{"compound": "WSb2O6", "space_group": "P21", "method": "r²SCAN", "average QTAIM charge of W [e]": 3.14, "average QTAIM charge of Sb [e]": 2.03, "average QTAIM charge of O [e]": -1.20}
{"compound": "CaIr4Si3", "space_group": "P4/mmm", "method": "r²SCAN", "average QTAIM charge of Ca [e]": 1.41, "average QTAIM charge of Ir [e]": -1.30, "average QTAIM charge of Si [e]": 1.26}
{"compound": "CaMg30NiO32", "space_group": "P4/mmm, tetragonal", "method": "r2SCAN+U", "average QTAIM charge of Ca [e]": 1.47, "average QTAIM charge of Mg [e]": 1.74, "average QTAIM charge of Ni [e]": 1.25, "average QTAIM charge of O [e]": -1.72}
{"compound": "K3Pu2ZrTe6", "space_group": "C2/m, monoclinic", "method": "r2SCAN+rVV10", "average QTAIM charge of K [e]": 0.79, "average QTAIM charge of Pu [e]": 1.55, "average QTAIM charge of Zr [e]": 1.77, "average QTAIM charge of Te [e]": -1.21}
{"compound": "Li6Sn2O7", "space_group": "P-1, triclinic", "method": "r²SCAN", "average QTAIM charge of Li [e]": 0.90, "average QTAIM charge of Sn [e]": 2.52, "average QTAIM charge of O [e]": -1.49}
{"compound": "Ga2Al5", "space_group": "R-3m, rhombohedral", "method": "r²SCAN", "average QTAIM charge of Ga [e]": -0.43, "average QTAIM charge of Al [e]": 0.17}
{"compound": "2H-WS2", "space_group": "P63/mmc, hexagonal", "method": "r2SCAN+rVV10", "average QTAIM charge of W [e]": 1.45, "average QTAIM charge of S [e]": -0.73}
{"compound": "C8H7CuF3N4O4S", "space_group": "Cc, monoclinic", "method": "r2SCAN+rVV10", "average QTAIM charge of F [e]": -0.67}
{"compound": "MnZn4Po5", "space_group": "I-4, tetragonal", "method": "r2SCAN+rVV10", "average QTAIM charge of Mn [e]": 0.87, "average QTAIM charge of Zn [e]": 0.48, "average QTAIM charge of Po [e]": -0.56}
{"compound": "PdTcF6", "space_group": "R-3, rhombohedral", "method": "r²SCAN", "average QTAIM charge of Pd [e]": 1.38, "average QTAIM charge of Tc [e]": 2.45, "average QTAIM charge of F [e]": -0.64}
{"compound": "Sc2Zn16Si", "space_group": "R3m", "method": "r²SCAN", "average QTAIM charge of Sc [e]": 1.52, "average QTAIM charge of Zn [e]": -0.15, "average QTAIM charge of Si [e]": -0.59}
{"compound": "Zr3Fe2Ge4", "space_group": "C2/m, monoclinic", "method": "r²SCAN", "average QTAIM charge of Zr [e]": 1.48, "average QTAIM charge of Fe [e]": -0.20, "average QTAIM charge of Ge [e]": -1.01}
{"compound": "AgTiS2", "space_group": "P63/mmc, hexagonal", "method": "r²SCAN", "average QTAIM charge of Ag [e]": 0.31, "average QTAIM charge of Ti [e]": 1.75, "average QTAIM charge of S [e]": -1.03}
{"compound": "CaMg2Zn", "space_group": "Cmcm, orthorhombic", "method": "r²SCAN", "average QTAIM charge of Ca [e]": 1.30, "average QTAIM charge of Mg [e]": 0.60, "average QTAIM charge of Zn [e]": -2.50}
{"compound": "apatite-type NaSr3Gd(PO4)3F", "method": "r²SCAN", "average QTAIM charge of Na [e]": 0.90, "average QTAIM charge of Sr [e]": 1.69, "average QTAIM charge of Gd [e]": 2.27, "average QTAIM charge of P [e]": 3.86, "average QTAIM charge of O [e]": -1.58, "average QTAIM charge of F [e]": -0.86}
{"compound": "NiPtZnAl", "space_group": "P4mm, tetragonal", "method": "r²SCAN", "average QTAIM charge of Ni [e]": -1.09, "average QTAIM charge of Pt [e]": -1.40, "average QTAIM charge of Zn [e]": 0.42, "average QTAIM charge of Al [e]": 2.07}
{"compound": "C12H12Cl4Cu2N6", "space_group": "C2/c, monoclinic", "method": "r2SCAN+rVV10", "average QTAIM charge of Cu [e]": 1.04, "average QTAIM charge of C [e]": 0.38, "average QTAIM charge of N [e]": -1.16, "average QTAIM charge of H [e]": 0.24, "average QTAIM charge of Cl [e]": -0.65}
{"compound": "Na3GaS3", "space_group": "P21/c, monoclinic", "method": "r²SCAN", "average QTAIM charge of Na [e]": 0.86, "average QTAIM charge of Ga [e]": 1.28, "average QTAIM charge of S [e]": -1.29}
{"compound": "La4CBi2", "space_group": "I4/mmm", "method": "r2SCAN+rVV10", "average QTAIM charge of La [e]": 1.37, "average QTAIM charge of C [e]": -2.00, "average QTAIM charge of Bi [e]": -1.74}
{"compound": "EuBr3·6H2O", "space_group": "P2/c, monoclinic", "method": "r2SCAN+rVV10", "average QTAIM charge of Eu [e]": 2.18, "average QTAIM charge of O [e]": -1.24, "average QTAIM charge of H [e]": 0.61, "average QTAIM charge of Br [e]": -0.69}
{"compound": "La3Rh", "space_group": "Pnma, orthorhombic", "method": "r²SCAN", "average QTAIM charge of La [e]": 0.66, "average QTAIM charge of Rh [e]": -1.98}
{"compound": "Na2Te4O9", "space_group": "P-1, triclinic", "method": "r²SCAN", "average QTAIM charge of Na [e]": 0.89, "average QTAIM charge of Te [e]": 2.38, "average QTAIM charge of O [e]": -1.25}
{"compound": "KLiPaTe3", "space_group": "Cmcm, orthorhombic", "method": "r2SCAN+rVV10", "average QTAIM charge of K [e]": 0.82, "average QTAIM charge of Li [e]": 0.86, "average QTAIM charge of Pa [e]": 1.91, "average QTAIM charge of Te [e]": -1.20}
{"compound": "Cd3ZnS4", "space_group": "P-43m, cubic", "method": "r²SCAN", "average QTAIM charge of Cd [e]": 0.93, "average QTAIM charge of Zn [e]": 0.98, "average QTAIM charge of S [e]": -0.94}
{"compound": "Au2ZrGe", "space_group": "P4/mmm, tetragonal", "method": "r²SCAN", "average QTAIM charge of Au [e]": -0.55, "average QTAIM charge of Zr [e]": 1.66, "average QTAIM charge of Ge [e]": -0.55}
{"compound": "Ba2Ca3Ag4", "space_group": "P21/c, monoclinic", "method": "r²SCAN", "average QTAIM charge of Ba [e]": 1.10, "average QTAIM charge of Ca [e]": 1.29, "average QTAIM charge of Ag [e]": -1.52}
{"compound": "Cu2HgGeSeS3", "space_group": "Cm, monoclinic", "method": "r²SCAN", "average QTAIM charge of Cu [e]": 0.52, "average QTAIM charge of Hg [e]": 0.54, "average QTAIM charge of Ge [e]": 1.25, "average QTAIM charge of Se [e]": -0.56, "average QTAIM charge of S [e]": -0.76}
{"compound": "TaMo5", "space_group": "Cmmm", "method": "r²SCAN", "average QTAIM charge of Ta [e]": 0.62, "average QTAIM charge of Mo [e]": -0.12}
{"compound": "MgV3O6", "space_group": "P1, triclinic", "method": "r2SCAN+U", "average QTAIM charge of Mg [e]": 1.76, "average QTAIM charge of V [e]": 2.01, "average QTAIM charge of O [e]": -1.30}
{"compound": "CsBaHgF6", "space_group": "Imma, orthorhombic", "method": "r²SCAN", "average QTAIM charge of Cs [e]": 0.94, "average QTAIM charge of Ba [e]": 1.73, "average QTAIM charge of Hg [e]": 1.59, "average QTAIM charge of F [e]": -0.71}
{"compound": "Zr2Pd2AlBi", "space_group": "I-42d, tetragonal", "method": "r²SCAN", "average QTAIM charge of Zr [e]": 1.63, "average QTAIM charge of Pd [e]": -1.98, "average QTAIM charge of Al [e]": 1.16, "average QTAIM charge of Bi [e]": -0.47}
{"compound": "Ba2MgIn", "space_group": "Imm2, orthorhombic", "method": "r²SCAN", "average QTAIM charge of Ba [e]": 0.95, "average QTAIM charge of Mg [e]": -0.03, "average QTAIM charge of In [e]": -1.88}